eldfellite (NaFeS$_2$O$_8$) by r2SCAN+U → vib. entropy (50 K) 18 J/(mol K), vib. entropy (100 K) 62 J/(mol K), vib. entropy (200 K) 148 J/(mol K), vib. entropy (298 K) 218 J/(mol K), vib. entropy (600 K) 378 J/(mol K), vib. entropy (1000 K) 516 J/(mol K)